First-principles data

1. silver ferricyanide (space group P-31m): r²SCAN on-site magnetic moment m_Fe 0.85 μB
2. CrMnYO5 (space group P21/c): r2SCAN+U on-site magnetic moment m_Mn 3.24 μB, on-site magnetic moment m_Cr 1.87 μB
3. CeCsP4O12 (space group P21): r2SCAN+U on-site magnetic moment m_Ce 0.95 μB
4. FeMnB2 (space group Amm2): r²SCAN on-site magnetic moment m_Mn 2.47 μB, on-site magnetic moment m_Fe 2.06 μB